Calculated properties

Crystal & Symmetry & System & Theory & Remark & Result \\
\hline
LaPtIn$_6$ intermetallic & P4/mmm, no. 123 & - & DFT (r2SCAN) & - & V/N 25.2 Å³/atom \\
tin selenide (Sn$_2$Se$_3$) & P$\bar{3}$m1, no. 164 & - & PBEsol with spin–orbit coupling & - & plasma frequency along the a axis 3.4 eV; ħω_p,c 3.4 eV \\
Cs2Al2Sb2O7 & P-3m1 & - & DFT (r2SCAN) & - & stiffness matrix element C$_{11}$ 133 GPa; stiffness matrix element C$_{12}$ 51.8 GPa; stiffness matrix element C$_{13}$ 16.9 GPa; stiffness matrix element C$_{33}$ 45.6 GPa; stiffness matrix element C$_{44}$ 13.2 GPa; stiffness matrix element C$_{14}$ -3.5 GPa \\
TlPr(SeO$_4$)$_2$ & R$\bar{3}$, no. 148 & - & DFT (r2SCAN) & - & V/N 16.8 Å³/atom \\
Hg0.625Zn0.375S/Cd0.25Mg0.75S on GaAs(001) & - & - & HSE06 with spin–orbit coupling & - & electron barrier from Hg$_{0.625}$Zn$_{0.375}$S into Cd$_{0.25}$Mg$_{0.75}$S 1.50 eV; hole barrier from Hg$_{0.625}$Zn$_{0.375}$S into Cd$_{0.25}$Mg$_{0.75}$S 0.986 eV; theoretical band gap of Hg$_{0.625}$Zn$_{0.375}$S 1.21 eV; theoretical band gap of Cd$_{0.25}$Mg$_{0.75}$S 3.71 eV \\
Li$_4$CuZnGa$_2$ intermetallic & P$\bar{4}$m2, no. 115 & - & DFT (r2SCAN) & - & avg. Bader charge (Li) 0.84 e; avg. Bader charge (Cu) -0.86 e; avg. Bader charge (Zn) -0.72 e; avg. Bader charge (Ga) -0.89 e \\
CuPt2Se4 & Fd-3m & - & r2SCAN+rVV10 & - & modulus of rigidity 28 GPa; Young's modulus E 78 GPa \\
TaNb2 & I4/mmm & - & DFT (r2SCAN) & metallic, and in good metals electrons carry most of the heat & K/G 4.55; longitudinal wave velocity 4.61 km s⁻¹; shear-wave speed c$_s$ 1.90 km s⁻¹; Debye velocity 2.15 km s⁻¹; characteristic Debye temperature Θ 244 K; amorphous limit of the lattice thermal conductivity 0.68 W/mK \\
strontium cobalt arsenide (SrCo$_6$As$_4$) & P$\bar{6}$m2, no. 187 & - & DFT (r2SCAN) & - & avg. Bader charge (Sr) 1.28 e; avg. Bader charge (Co) 0.17 e; avg. Bader charge (As) -0.57 e \\
Ti7VN8 & Fm-3m & at 300 K & DFT (r2SCAN) & metallic, and in good metals electrons carry most of the heat; the lattice part leaves out scattering by electrons, so may be too high & lattice heat conductivity 53 W/mK; lattice thermal conductivity κ$_{pure}$ of isotopically pure material 61 W/mK; lattice contribution to the thermal conductivity with 100 nm grains 19 W/mK; lattice heat diffusivity 16 mm²/s; constant-volume volumetric heat capacity ρc_v 3.24 MJ/(m³ K); specific-heat-weighted anharmonic phonon linewidth in percent of frequency 1.2 \\
ZnIr$_{5}$Mg$_{2}$B$_{2}$ & P4/mbm, #127 & - & DFT (r2SCAN) & - & C$_{abs}$/V of a small sphere in water (400–700 nm) 19 μm²/μm³; C$_{abs}$/V of a small sphere in water (700–1350 nm) 6.7 μm²/μm³ \\
C6H4O2NCl & P-1 & - & r2SCAN+rVV10 & - & magnitude of C$_Q$(Cl) 67.0 MHz; highest-frequency Cl NQR line 33.7 MHz \\
potassium sodium molybdenum fluoride (KNaMoF$_6$) & P$\bar{3}$1c, no. 163 & - & r2SCAN+U & - & magnetization M 0.22 Bohr magnetons per atom \\
lithium zirconium nitride (Li$_2$Zr$_2$N$_3$) & R$\bar{3}$m, no. 166 & - & r2SCAN+rVV10 & - & E$_f$ -1.53 eV/atom \\
NbNi$_5$ intermetallic & F$\bar{4}$3m, no. 216 & - & DFT (r2SCAN) & - & C$_{abs}$/V of a small sphere in water (400–700 nm) 11 μm²/μm³; C$_{abs}$/V of a small sphere in water (700–1350 nm) 2.8 μm²/μm³ \\
BeZn3O4 & I-42m & at 2.5 GPa & hybrid DFT (HSE06) & - & min. optical phonon freq. at Γ (imag. as negative) 151.8 cm-1 \\
In$_3$SCl$_7$ & P3m1, no. 156 & - & r2SCAN+rVV10 & - & interlayer spacing in the crystal 5.91 Å; shortest interlayer contact 3.62 Å \\
Sc$_6$Ni$_2$Rh intermetallic & Immm, no. 71 & - & DFT (r2SCAN) & - & V/N 18.9 Å³/atom \\
MnGe$_4$Se$_5$ & I4, no. 79 & - & DFT (r2SCAN) & - & theoretical minimum direct band gap 0.94 eV \\
AgZnPS$_4$ & Pna2$_1$, no. 33 & n-type conduction & r2SCAN with spin–orbit coupling & - & thermoelectric power (TEP) at 600 K with doping of 1e+18 per cubic centimetre -678 uV/K; thermoelectric power (TEP) at 600 K with doping of 1e+19 per cubic centimetre -480 uV/K; thermoelectric power (TEP) at 600 K with doping of 1e+20 per cubic centimetre -286 uV/K; thermoelectric power (TEP) at 600 K with doping of 1e+21 per cubic centimetre -114 uV/K \\
GaBrI2 & Cm & on the lattice of AlBrI2 & DFT (LDA) & - & min. optical phonon freq. at Γ (imag. as negative) 32.06 cm-1 \\
Ba$_3$GeSe$_4$ & Pmn2$_1$, no. 31 & - & r2SCAN+rVV10 shifted to the HSE06 gap & - & theoretical absorption edge offset above E$_g$ 0.02 eV; direct absorption onset at α = 10 μm⁻¹ 3.27 eV; direct optical absorption coefficient α at λ = 589 nm 0.00 per μm; η$_{max}$ of an ideal 0.5 μm thick solar cell (direct transitions only) 8.5 % \\
beta-Si$_3$N$_4$ & - & substitutional Pd impurity at the Si site & hybrid DFT (HSE06) & - & E(2-/3-) - E$_{VBM}$ 3.95 eV; E$_{CBM}$ - E(2-/3-) 1.81 eV; E(3-/4-) - E$_{VBM}$ 4.60 eV; E$_{CBM}$ - E(3-/4-) 1.17 eV \\
BaCa$_2$La intermetallic & P4/mmm, no. 123 & - & DFT (r2SCAN) & - & shortest Ca–La bond length 3.77 Å; shortest Ba–Ca bond length 4.14 Å \\
Al$_{40}$O$_{60}$ glass (at.%) & - & electrons trapped by the film itself & hybrid DFT (HSE06) & this method failed its lab check; a learned potential made the glass; often metastable & site-to-site standard deviation of the ε(0/-1) transition level relative to the valence band maximum 0.17 eV \\
niobium rhodium gallium antimonide (Nb$_2$Rh$_2$GaSb) & I$\bar{4}$2d, no. 122 & - & DFT (r2SCAN) & - & average high-frequency dielectric constant ε$_∞$ 21.77 \\
Mn2VF8 & I-42m & - & r2SCAN+U & - & net magnetization 1.04 T \\
Bi$_2$S$_2$Te & Immm, no. 71 & - & EV93 & - & theoretical band gap 1.10 eV \\
Nb$_2$CrRh intermetallic & P4/mmm, no. 123 & - & DFT (r2SCAN) & - & Nb 4d electron count per atom (filled states) 4.1; normalized first moment of the occupied Nb 4d projected density of states about E$_F$ -2.85 eV; Cr 3d electron count per atom (filled states) 5.2; normalized first moment of the occupied Cr 3d projected density of states about E$_F$ -1.88 eV; Rh 4d electron count per atom (filled states) 8.2; normalized first moment of the occupied Rh 4d projected density of states about E$_F$ -3.52 eV \\
potassium vanadium bromide (K$_2$VBr$_4$) & Cmmm, no. 65 & - & r2SCAN+U+rVV10 & - & energy above the convex hull 57 meV/atom; mass per unit volume 2.98 g cm⁻³ \\
YLu3S8 & P1 & - & DSH & - & theoretical band gap 3.25 eV \\
Er3Pd8Sb4 & Fm-3m & - & DFT (r2SCAN) & - & average Bader volume of Er 15.4 Å3; average Bader volume of Pd 18.6 Å3; average Bader volume of Sb 22.0 Å3 \\